C4H7CuNO5 (P21/c) by r2SCAN+rVV10 -> ⟨μ_spin(Cu)⟩ including induced moments 1 Bohr magnetons
junction between CaxPb1−xSnO3 (x = 0.5) and BaxSr1−xTiO3 (x = 0.5) on a (001) SrTiO3 substrate by a dielectric-dependent hybrid with spin–orbit coupling (remark: this method failed a lab check: barrier for electrons) -> CBO (Ba0.5Sr0.5TiO3 relative to Ca0.5Pb0.5SnO3) -0.744 eV
Al6P2As3Sb (P3m1) by GGA-PBEsol -> mean atomic volume 23.0 Å3/atom
a-SnO2–ZnO–WO3–Ga2O3 (52.8 mol% SnO2, 22.8 mol% ZnO, 20.7 mol% WO3, 3.6 mol% Ga2O3) by r2SCAN+rVV10 (remark: a learned potential made the glass) -> high-frequency relative permittivity (ε∞) 4.08, static dielectric constant (electronic + ionic) 15.2